compound  symmetry  system  theory  result
rhombohedral scandium aluminum nitride (ScAlN2)  R3m  pressurized to 8 GPa  r²SCAN  ΔV/V -4.250 %
rhombohedral barium rhodium gold sulfide (Ba6RhAu2S)  R3  -  r²SCAN  elastic stiffness C11 36.4 GPa; elastic stiffness C12 20.1 GPa; elastic stiffness C13 19.7 GPa; elastic stiffness C33 36.7 GPa; elastic stiffness C44 10.5 GPa; elastic stiffness C14 -0.8 GPa